crystal & symmetry & theory & bulk modulus [GPa] \\
\hline
monoclinic C$_{10}$H$_{18}$N$_2$O$_7$ & No. 7 & r²SCAN+rVV10 & 23 \\
monoclinic RbLaSe$_2$O$_6$ & No. 15 & r²SCAN+rVV10 & 41 \\
ZnNiO2 & R-3m & r²SCAN+U & 202 \\
orthorhombic FeMoP & No. 62 & DFT (r2SCAN) & 284 \\
CsB3S5 & P1 & DFT (PBEsol) & 21 \\
tetragonal Bi$_4$Mg$_4$Rb$_2$KCs & No. 107 & hybrid DFT (HSE06) & 18 \\
orthorhombic Y$_2$CaOTe$_3$ & No. 44 & r²SCAN+rVV10 & 44 \\
orthorhombic CuLaCaSi$_3$ & No. 69 & DFT (r2SCAN) & 83 \\
Mg2HfN2 & P-3m1 & r²SCAN+rVV10 & 126 \\
tetragonal Be$_{12}$MgC$_5$N$_2$ & No. 119 & r²SCAN+rVV10 & 194 \\
orthorhombic AlAuY & No. 62 & DFT (r2SCAN) & 101 \\
InPTe4 & P-42c & r²SCAN+rVV10 & 16 \\